| Crystal | Space group | System | Theory | Remark | Result |
|---|---|---|---|---|---|
| Mo3N2H | P6_3/mmc | - | r2SCAN | - | total magnetic moment per atom 0.0 μB/atom |
| HoRh3Si2 | P6/mmm | - | r2SCAN | - | DOS at the Fermi level 0.24 per eV per atom |
| monoclinic hafnium oxide | P2_1/c | Si at the Hf position complexed with N at the O position (SiHf–NO) | PBE0 | some electrons of N_O–Si_Hf(-2) may be the host's own | (-/2-) charge transition level above the VBM 5.83 eV |
| Sr3Lu4O9 | R3 | - | HSE06 | - | E_form -3.3 eV atom⁻¹ |